Simulation summary

## monoclinic In<sub>2</sub>ZnIr<sub>2</sub> (C2/c)
DFT (r2SCAN) results
unscreened intraband plasma energy: 3.15 eV
unscreened plasma energy (minimum over polarisation directions): 2.43 eV
lowest plasmon energy: 13.67 eV
−ε′/ε″ (633 nm): 0.09
opaque-surface solar absorptance α<sub>sol</sub>: 45 %
visible transmittance T<sub>vis</sub> at a film thickness of 10 nm: 28 %

## NbVRhPt (Pmmm)
r2SCAN + SOC results
orbital magnetic moment of vanadium with spins along the a axis: 0.002 μ_B
orbital magnetic moment of platinum with spins along the a axis: 0.005 μ_B
m<sub>L</sub>(V) with spins along the c direction: -0.007 μ_B
m<sub>L</sub>(Pt) with spins along the c direction: -0.003 μ_B